r2SCAN run on Ca5Pt2Ga in I4/mcm finished: number of electrons in occupied 5d states per Pt atom = 9.5, normalized first moment of the occupied Pt 5d projected density of states about EF = -3.07 eV, number of electrons in occupied 4s states per Ga atom = 1.7, normalized first moment of the occupied Ga 4s projected density of states about EF = -5.67 eV, number of electrons in occupied 4p states per Ga atom = 3.5, normalized first moment of the occupied Ga 4p projected density of states about EF = -0.95 eV
r2SCAN+rVV10 run on HfZn3 in P63/mmc finished: second-largest principal plasma energy ħω_p as a fraction of the largest = 1, fraction of incident solar radiation absorbed by a flat surface = 42 %, visible light transmittance of a film 10 nm thick = 25 %, negative of the ratio of the real to the imaginary part of the permittivity at 633 nm = 0.14, power reflection coefficient at 633 nm = 57 %, polarised reflectance contrast ΔR at 633 nm = 15 points
r2SCAN with HSE06's shift run on a-Se-Ge-Ga (11 at.% Ge and 8 at.% Ga, balance Se) (remark: a learned potential made the glass; this method failed a lab check: Tauc gap, between like materials) finished: calculated Tauc gap = 1.490 eV
r2SCAN+U run on PuTiF7 in P21 finished: magnetic moment at the Pu site = 4.37 μ_B, magnetic moment at the Ti site = 0.03 μ_B
r2SCAN run on ordered Sr0.5Ca0.5AuAl in P-3m1 finished: electric field gradient (EFG) Vzz at strontium nuclei = -4.07 ×10²¹ V/m², EFG asymmetry (Sr) = 0.00, absolute value of the nuclear quadrupole coupling constant of strontium = 30.0 MHz, highest-frequency Sr NQR line = 5.00 MHz, electric field gradient (EFG) Vzz at calcium nuclei = 0.22 ×10²¹ V/m², EFG asymmetry (Ca) = 0.00
r2SCAN+U run on Rb3CeNb2O8 in P-3m1 finished: number of electrons in occupied 4d states per Nb atom = 2.7, centroid of the occupied Nb 4d PDOS (E_VBM = 0) = -5.44 eV, number of electrons in occupied 2p states per O atom = 4.9, centroid of the occupied O 2p PDOS (E_VBM = 0) = -4.31 eV
r2SCAN run on Ni5RhIn3Sn3 in Pmm2 finished: distance between nearest nickel atoms = 2.57 angstrom, closest Ni–Sn contact distance = 2.57 angstrom, closest Rh–Sn contact distance = 2.61 angstrom, closest Ni–In contact distance = 2.65 angstrom
r2SCAN+rVV10 run on Sr4P2O in Cmce finished: B/G = 1.67, longitudinal sound velocity = 5.00 km s⁻¹, transverse acoustic velocity = 2.88 km s⁻¹, mean sound speed = 3.20 km s⁻¹, Debye characteristic temperature = 321 K, minimum lattice thermal conductivity κ_min = 0.68 W/mK
r2SCAN run on Ir4Ga3Al in P4/mmm finished: calculated electronic band gap = 0.00 eV
r2SCAN run on johachidolite CaAlB3O7 finished: electron Fröhlich coupling constant α = 3.32, binding energy of the large electron polaron = 275.3 meV, Fröhlich polaron mass for electrons = 1.974 m₀, high-frequency dielectric constant ε∞ used in the polaron model = 3.00, static dielectric constant used in the polaron calculation = 11.1, mean longitudinal optical phonon energy ħω_LO = 79 meV
HSE06 run on BaRu2Ga2C in P4/mmm finished: calculated electronic band gap = 0.00 eV
r2SCAN with HSE06 band edges run on Cu2HfTe2S in C2/m, N_S, in the growth limit that most favours this defect finished: E_form (EF at midgap) = 2.41 eV